Simulation summary

- Rb2AsCl5 (I4mm): r2SCAN+rVV10 mean Bader atomic volume of rubidium 27.5 Å3, mean Bader atomic volume of arsenic 17.2 Å3, mean Bader atomic volume of chlorine 31.4 Å3
- RhTi3 (Pm-3n): r²SCAN mean Bader atomic volume of titanium 12.4 Å3, mean Bader atomic volume of rhodium 25.8 Å3